Simulation summary

Tl3PO4 (space group No. 173) was studied in r²SCAN+rVV10, where its bulk modulus B equals 19 GPa.

CaNi2Ge2 (space group No. 139) was studied in DFT-r2SCAN, where its bulk modulus B equals 97 GPa.

Within r²SCAN+rVV10, RbAuTe (space group No. 194) is found to have a bulk modulus B of 34 GPa.

Mo2TeSe2S (space group No. 156) was studied in r²SCAN+rVV10, where its bulk modulus B equals 50 GPa.

Within r²SCAN+U, Ba3NiRuSbO9 (space group No. 164) is found to have a bulk modulus B of 120 GPa.

Within r²SCAN+U, barbosalite (Fe3(PO4)2(OH)2) is found to have a bulk modulus B of 103 GPa.

Within DFT-r2SCAN, Sc3Fe7Al2 (space group No. 166) is found to have a bulk modulus B of 112 GPa.

Within DFT-r2SCAN, TiNi4Al5 (space group No. 123) is found to have a bulk modulus B of 161 GPa.